When MnB4 (manganese tetraboride) in Immm is calculated with PET-OMat-S (machine-learned potential), the unit cell volume is 72.86 Å³ and the number of atoms in the cell is 10.
We ran r2SCAN+rVV10 on RbMnPuSe3 in P21/m and found that its cell volume V is 369.0 Å³ and its number of formula units Z is 2.
When TlFe3O6 in P2/c is calculated with PBE+U, the unit cell volume is 261.8 Å³ and the number of formula units Z is 2.
When Ga3AlAs4 in P3m1 is calculated with PET-OMAD-S (machine-learned potential), the volume of the conventional unit cell is 182.2 Å³ and the number of formula units Z is 1.
We ran RPBE on AuNiO2 in P63/mmc (remark: doubtful) and found that its cell volume is 96.87 Å³ and its number of formula units Z is 2.
When Rb2PtCl3Br3 in R3m is calculated with PET-OMAD-S (machine-learned potential), the unit-cell volume (hexagonal axes, Z = 3) is 791.1 Å³.
We ran GGA-PBE on ZrTiN2 in P4/mmm and found that its cell volume is 44.02 Å³, its number of formula units Z is 1 and its volume per atom is 11.00 Å³.
We ran r²SCAN on BaMg2(PO4)2 in P321 and found that its unit cell volume is 199.0 Å³ and its number of formula units Z is 1.
We ran GGA-PBEsol on Hf2Ti3N5 in Immm and found that its cell volume V is 204.0 Å³, its number of atoms in the cell is 20 and its volume per atom is 10.20 Å³.
We ran GGA-PBE on MnP-type iron(III) phosphide and found that its unit cell volume (8 atoms) is 90.81 Å³ and its volume per atom is 11.35 Å³.
We ran optPBE-vdW on Ca4TeSeF4 in Cmmm and found that its cell volume V (20 atoms) is 380.8 Å³.
When TlSr2NbO6 in P21/c is calculated with r²SCAN, the unit cell volume (Z = 2) is 280.0 Å³.
We ran PET-OMat-S+D3(BJ) (machine-learned potential) on ordered ZrI2.5Br0.5 in Amm2 and found that its volume of the unit cell is 569.8 Å³, its number of atoms in the cell is 16 and its volume per atom is 35.61 Å³.
We ran r2SCAN+rVV10 on Cu3Ga3Te4Se2 in C2 and found that its conventional cell volume (48 atoms) is 1202 Å³.
When CuPt-ordered Ga2AsSb in R3m is calculated with GGA-PBE, the unit cell volume (hexagonal axes) is 327.6 Å³ and the number of formula units Z is 3.
When Ca6Bi2O in Fm-3m is calculated with GGA-PBEsol, the unit cell volume is 960.8 Å³, the number of formula units Z is 4 and the volume per atom is 26.69 Å³.
When Ga3AlP3As in Amm2 is calculated with r²SCAN, the conventional cell volume is 334.7 Å³, the number of formula units Z is 2 and the volume per atom is 20.92 Å³.
When LiSn2Te3 in Immm is calculated with r2SCAN+rVV10, the volume of the unit cell (Z = 2) is 345.6 Å³.
We ran r2SCAN+rVV10 on KLa4InTe4 in P2/m and found that its volume of the conventional unit cell (20 atoms) is 719.4 Å³.
We ran HSE on Au4Cu3 in I4/mmm (remark: doubtful: it relaxed to a cell whose proportions differ from the given one's by over 8%) and found that its cell volume is 212.9 Å³, its number of atoms in the cell is 14 and its volume per atom is 15.21 Å³.
We ran MACE-MPA-0 (machine-learned potential) on ScNiP in Pnma and found that its unit cell volume (Z = 4) is 167.8 Å³.
When Mg3NbIr4 in I4/mmm is calculated with PET-OMat-S (machine-learned potential), the volume of the unit cell is 494.4 Å³ and the number of atoms in the cell is 32.
We ran r²SCAN on AgCu2VO4 in C2/c and found that its unit cell volume is 405.8 Å³, its number of atoms in the cell is 32 and its volume per atom is 12.68 Å³.
When CuPt-ordered AlGaAs2 is calculated with SevenNet-0+D3(BJ) (machine-learned potential), the unit-cell volume (hexagonal axes) is 273.9 Å³ and the number of formula units Z is 3.